Calculated properties

formula & symmetry & functional & CIE 1976 lightness & a* value & b* value & CIELAB chroma C* \\
\hline
Hf$_3$Nb$_2$B$_6$ & Cmmm & r²SCAN & 75 & 0.00 & 6 & 6 \\